Ba3 Ge1 Se4 (space group No. 31) by r²SCAN+rVV10 shifted to the HSE06 gap => static refractive index n(0) 2.39, high-frequency dielectric constant 5.70, real refractive index (589 nm) 2.59, optical birefringence (λ → ∞) 0.105, Δn at 589 nm 0.158, energy at which direct absorption first reaches 1 per micrometre 2.71 eV
Bi14 O24 S1 (space group No. 8) by r²SCAN shifted to the HSE06 gap => static refractive index n(0) 2.23, high-frequency dielectric constant 4.99, real refractive index (589 nm) 2.32, optical birefringence (λ → ∞) 0.016, Δn at 589 nm 0.018, νd 20
As3 Np1 Zn3 (space group No. 148) by r²SCAN shifted to the HSE06 gap => static refractive index n(0) 3.71, high-frequency dielectric constant 13.7, real refractive index (589 nm) 3.83, optical birefringence (λ → ∞) 0.186, Δn at 589 nm 0.385, energy at which direct absorption first reaches 1 per micrometre 1.21 eV
K2Cm2Ti3O10 (space group No. 139) by r²SCAN shifted to the HSE06 gap => static refractive index n(0) 2.14, high-frequency dielectric constant 4.56, real refractive index (589 nm) 2.20, optical birefringence (λ → ∞) 0.045, Δn at 589 nm 0.042, νd 26
Be3 Rb2 S4 (space group No. 72) by r²SCAN shifted to the HSE06 gap => static refractive index n(0) 2.03, high-frequency dielectric constant 4.11, real refractive index (589 nm) 2.08, optical birefringence (λ → ∞) 0.038, Δn at 589 nm 0.042, νd 30
Li3TiF8 (space group Cmcm) by r²SCAN shifted to the HSE06 gap => static refractive index n(0) 1.53, high-frequency dielectric constant 2.33, real refractive index (589 nm) 1.55, optical birefringence (λ → ∞) 0.156, Δn at 589 nm 0.186, νd 28
In2 Mn1 S6 Zr2 (space group No. 12) by r²SCAN shifted to the HSE06 gap => static refractive index n(0) 2.99, high-frequency dielectric constant 8.93, real refractive index (589 nm) 3.90, optical birefringence (λ → ∞) 0.186, Δn at 589 nm 0.578, energy at which direct absorption first reaches 1 per micrometre 1.83 eV
In1 Ni1 O6 Pu1 (space group No. 163) by r²SCAN+U shifted to the HSE06 gap => static refractive index n(0) 2.44, high-frequency dielectric constant 5.96, real refractive index (589 nm) 2.70, optical birefringence (λ → ∞) 0.158, Δn at 589 nm 0.210, energy at which direct absorption first reaches 1 per micrometre 2.52 eV
CsNaGe2 (space group P21/c) by r²SCAN shifted to the HSE06 gap => static refractive index n(0) 2.92, high-frequency dielectric constant 8.51, real refractive index (589 nm) 4.15, optical birefringence (λ → ∞) 0.078, Δn at 589 nm 0.439, energy at which direct absorption first reaches 1 per micrometre 1.81 eV
C7H4N2O2Se (space group P21) by r²SCAN+rVV10 shifted to the HSE06 gap => static refractive index n(0) 1.95, high-frequency dielectric constant 3.80, real refractive index (589 nm) 2.08, optical birefringence (λ → ∞) 0.448, Δn at 589 nm 0.508, νd 7.0
Ag2 Cl8 Pb1 Zr1 (space group No. 2) by r²SCAN+rVV10 shifted to the HSE06 gap => static refractive index n(0) 2.01, high-frequency dielectric constant 4.02, real refractive index (589 nm) 2.08, optical birefringence (λ → ∞) 0.131, Δn at 589 nm 0.164, νd 17
B10 Cs2 Na2 O17 (space group No. 15) by r²SCAN shifted to the HSE06 gap => static refractive index n(0) 1.55, high-frequency dielectric constant 2.42, real refractive index (589 nm) 1.57, optical birefringence (λ → ∞) 0.057, Δn at 589 nm 0.059, νd 79
KFeTeO6 (space group P312) by r²SCAN+U shifted to the HSE06 gap => static refractive index n(0) 2.17, high-frequency dielectric constant 4.71, real refractive index (589 nm) 2.41, optical birefringence (λ → ∞) 0.288, Δn at 589 nm 0.436, νd 4.4
Hf1 O6 Ti2 (space group No. 12) by r²SCAN shifted to the HSE06 gap => static refractive index n(0) 2.19, high-frequency dielectric constant 4.81, real refractive index (589 nm) 2.26, optical birefringence (λ → ∞) 0.085, Δn at 589 nm 0.096, νd 27
Al1 F6 Ni1 Pd1 (space group No. 15) by r²SCAN+U shifted to the HSE06 gap => static refractive index n(0) 1.50, high-frequency dielectric constant 2.24, real refractive index (589 nm) 1.51, optical birefringence (λ → ∞) 0.021, Δn at 589 nm 0.023, νd 53
Ca2 O7 Ta2 (space group No. 12) by r²SCAN shifted to the HSE06 gap => static refractive index n(0) 1.79, high-frequency dielectric constant 3.22, real refractive index (589 nm) 1.82, optical birefringence (λ → ∞) 0.038, Δn at 589 nm 0.040, νd 43